Computed values

formula  symmetry  system  theory  migration energy for three-dimensional diffusion [eV]
MgPd₇Cu₄  P-1  vacancy-mediated palladium self-diffusion, path: the easiest that leads in all three directions  r2SCAN on a learned potential's paths  0.85